Simulation summary

formula	symmetry	method	result
Si3C2Ge	P3m1	MACE-MPA-0 (machine-learned potential)	unit-cell volume 85.05 Å³; number of formula units Z 1
SnGe$_2$Si$_7$	R3m	GGA-PBEsol	unit-cell volume (hexagonal axes) 653.9 Å³; number of formula units Z 3; volume per atom 21.80 Å³